Calculated properties

Er2NO (space group No. 166) by BEEF-vdW (remark: not the ground state) → total magnetic moment 5.09 μB per formula unit
MoVSeTe3 (space group P3m1) by rev-vdW-DF2 (remark: another spin order may be lower) → net magnetic moment 0.79 μB per formula unit
La3RuAg (space group No. 62) by r2SCAN+rVV10 → magnetic moment 0.00 μB/formula unit
Ba3SrO4 (space group Pm-3m) by DFT (r2SCAN) → total magnetic moment 0.00 μB per formula unit
FePd (space group No. 51) by DFT-PBEsol → magnetic moment 3.21 μB/formula unit
TlAg2InS4 (space group No. 82) by r2SCANh → magnetic moment per formula unit 0.00 μB
BeZrN2 (space group No. 14) by DFT (r2SCAN) → total magnetic moment 0.00 μB/formula unit
HgZnCrO4 (space group No. 95) by DFT (r2SCAN) (remark: another spin order may be lower) → magnetic moment per formula unit 2.00 μB
MgCoPdO3 (space group No. 156) by r2SCAN+U (remark: the magnetic order is undecided) → total spin moment 0.00 μB per formula unit
CrGeV2O6 (space group No. 146) by r2SCAN+rVV10 (remark: the magnetic order is undecided) → total magnetic moment 0.00 μB/formula unit
Fe2Si (space group No. 164) by DFT-PBEsol (remark: other calculations of this phase find no net moment) → total spin moment per formula unit 2.06 μB
NpSn3 (space group No. 123) by DFT-PBEsol → magnetic moment 0.00 μB per formula unit
V3InSb5 (space group P6/mmm) by r2SCAN+rVV10 → total spin moment per formula unit 0.48 μB
SrAuGe (space group No. 187) by DFT-PBE → magnetic moment per formula unit 0.00 μB
NbCr2S6 (space group No. 12) by rev-vdW-DF2 (remark: another spin order may be lower) → net moment 4.72 μB/formula unit
MnAu5 (space group No. 65) by DFT (r2SCAN) (remark: other calculations of this phase find no net moment) → total magnetization per formula unit 4.48 Bohr magnetons
Fe2Co3Ni3 (space group No. 2) by hybrid DFT (HSE06) (remark: another spin order may be lower) → total magnetic moment per formula unit 14.19 μB
MnCo4Al3 (space group No. 229) by DFT (r2SCAN) → magnetic moment per formula unit 4.28 μB
HgCr2Se4 (space group Fd-3m) by LAK → total spin moment 6.00 μB per formula unit
KBa2USe5 (space group No. 71) by r2SCAN+rVV10 → total spin moment 0.00 μB per formula unit
CdFe2Se4 (space group No. 82) by r2SCAN+rVV10 → magnetic moment 0.00 μB per formula unit
Mn3FeSi4 (space group No. 146) by DFT (r2SCAN) → magnetic moment 7.23 μB per formula unit
Mn3Co2Te6 (space group R-3) by DFT (r2SCAN) (remark: another spin order may be lower) → total magnetic moment 15.15 μB/formula unit
FeMg5Cd (space group No. 40) by DFT-PBEsol (remark: not the ground state) → magnetic moment 1.78 μB per formula unit
TiN (space group No. 187) by MS2 (remark: another spin order may be lower) → magnetic moment 0.60 μB/formula unit
La2TiFeO6 (space group No. 123) by DFT-PBEsol (remark: another spin order may be lower) → total spin moment 1.46 μB per formula unit
Ce3Al4Si6 (space group No. 164) by DFT (r2SCAN) (remark: the magnetic order is undecided) → net magnetic moment 3.15 μB/formula unit
ZnSnSiO5 (space group No. 67) by r2SCAN+rVV10 → total magnetic moment 0.00 μB per formula unit
ScCo (space group Cmcm) by DFT (r2SCAN) → magnetic moment 0.00 μB per formula unit
BaPt2Cu (space group No. 166) by DFT (r2SCAN) → net magnetic moment 0.00 μB/formula unit
YCo9Al2 (space group No. 127) by DFT (r2SCAN) → magnetic moment 14.12 μB per formula unit
CoMnO2 (space group No. 166) by RPBE (remark: other calculations of this phase find no net moment) → net magnetic moment 2.0 μB per formula unit